Calculated properties

LaO(O<sub>2</sub>) [Cmcm] by r²SCAN+rVV10 → unit cell volume 212.0 Å³, number of formula units Z 4, volume per atom 13.25 Å³
hafnium(III) nitride [P-6m2] by PET-MAD-S 1.6 (machine-learned potential) → unit-cell volume (2 atoms) 23.52 Å³, volume per atom 11.76 Å³
MgSbS<sub>2</sub>Br [C2/m] by HSE06 → conventional cell volume (20 atoms) 478.4 Å³
KYPt<sub>4</sub> [R-3m] by r2SCAN → conventional cell volume (hexagonal axes) 693.4 Å³, number of formula units Z 6
Zn<sub>2</sub>Si<sub>2</sub>As<sub>3</sub>P [C2] by r²SCAN+D4 → unit cell volume (16 atoms) 328.8 Å³
Ta<sub>4</sub>CoP [P4/mcc] by r2SCAN → volume of the unit cell 185.4 Å³, number of formula units Z 2
PbLu<sub>2</sub>TiO<sub>6</sub> [P2<sub>1</sub>/m] by r2SCAN → cell volume 278.2 Å³, number of formula units Z 2, volume per atom 13.91 Å³
HoAuPb [F-43m] by r2SCAN → unit cell volume (12 atoms) 308.3 Å³, volume per atom 25.69 Å³
NiMo [Pm-3m] by PET-OMat-S (machine-learned potential) → unit-cell volume (Z = 1) 26.72 Å³
CoTaSe<sub>2</sub> [P2<sub>1</sub>/c] by r²SCAN+rVV10 → unit cell volume (16 atoms) 311.0 Å³
Ta<sub>2</sub>Ti<sub>3</sub> [C2/m] by EAM (force field) → unit cell volume 178.7 Å³, number of formula units Z 2, volume per atom 17.87 Å³
molybdenum monocarbide [Cmcm] by r²SCAN-L → unit cell volume (Z = 4) 90.62 Å³